Within HSE06 + spin-orbit coupling, n-type conduction in orthorhombic SrCaC₂O₆ in Pmc2₁ is found to have a maximum power factor divided by relaxation time at 300 K of 4.5 ×10¹⁰ W/(m K² s), a maximum power factor divided by relaxation time at 600 K of 13 ×10¹⁰ W/(m K² s) and a maximum power factor divided by relaxation time at 900 K of 20 ×10¹⁰ W/(m K² s).
Within r2SCAN meta-GGA, ruthenium-99 Mössbauer spectra of orthorhombic strontium ruthenium oxide (Sr₄Ru₃O₁₂) in Pmn2₁ is found to have an average isomer shift relative to Ru metal of 0.14 mm/s.
Within r²SCAN + spin-orbit coupling, orthorhombic copper tin sulfide (Cu₂SnS₃) in Cmc2₁ (remark: The undoped crystal's own electrons and holes change the coefficient by 10 μV/K or more up to 10¹⁹ per cm³ at 300 K, up to 10²⁰ at 600 K and up to 10²⁰ at 900 K, and the second set's often at heavier doping and lower temperature too. Those values, of which some even have their sign reversed, hang on the gap, and on giving electrons and holes the same relaxation time. r2SCAN usually makes a gap too narrow. HSE06 gives these bands a gap of 0.70 eV) is found to have a thermopower S (undoped, c direction, 300 K) of -90 μV/K, a thermopower S (undoped, c direction, 600 K) of -63 μV/K and a thermopower S (undoped, c direction, 900 K) of -46 μV/K.
Within r²SCAN and r²SCAN+rVV10, Cd4BeTe5 in I-4 (remark: signs depend on the cell's orientation) is found to have an ionic contribution to the Pockels coefficient r41 of -0.63 pm/V, an ionic contribution to the Pockels coefficient r63 of -0.51 pm/V, an ionic contribution to the Pockels coefficient r13 of -0.42 pm/V and an ionic contribution to the Pockels coefficient r51 of -0.43 pm/V.
triclinic calcium manganese nitride (Ca₂MnN₃) in P1̄ (calculated at 600 K) was studied in r2SCAN meta-GGA, where its 100 × F_cubic/F_harmonic at classical thermal displacements equals 21, its four-phonon percentage of the total scattering rate of heat-carrying phonons equals 18 and its coherence contribution to lattice thermal conductivity in percent equals 25.
Within r2SCAN meta-GGA, wurtz-stannite CdLi₂GeO₄ is found to have an rms displacement of Ge along the a axis at 298 K of 0.070 Å, a root-mean-square displacement of germanium atoms along b at 298 K of 0.079 Å, an rms vibrational amplitude of germanium in the c direction at 298 K of 0.078 Å, an rms displacement of O along the a axis at 298 K of 0.088 Å, a root-mean-square displacement of oxygen atoms along b at 298 K of 0.095 Å and an rms vibrational amplitude of oxygen in the c direction at 298 K of 0.094 Å.
amorphous (ZrO₂)₀.₇₇₃(Y₂O₃)₀.₂₂₇ was studied in r²SCAN with HSE06's shift (remark: a learned potential made the glass), where its calculated optical gap E_opt from Tauc extrapolation equals 5.249 eV and its RI at 633 nm equals 2.112.
monoclinic potassium lead iron bromide (KPbFe₂Br₈) in C2/m was studied in r²SCAN+U+rVV10, where its average volume per atom equals 34.1 A^3/atom.